Q: What does DFT-r2SCAN give for TiPtPb(100) (F-43m, #216)?
A: The surface energy σ is 1.49 J m-2.

Q: What does r2SCAN+U give for FePtSbO6(0001) (P-31c, #163) (terminated by half a layer of Fe over 3 O)?
A: The surface energy σ is 0.84 J m-2.

Q: What does r2SCAN+U give for Ca2FeTaO6(010) (P21/c, #14)?
A: The surface energy σ is 1.36 J m-2.

Q: What does r2SCAN+rVV10 give for the (10-11) surface of Bi4GeTe7 (P-3m1)?
A: The surface energy σ is 0.48 J m-2.